Q: What does r2SCAN give for BiScInN3 (bismuth scandium indium nitride) [I4mm, no. 107] (remark: doubtful)?
A: The calculated energy gap is 0.0 eV.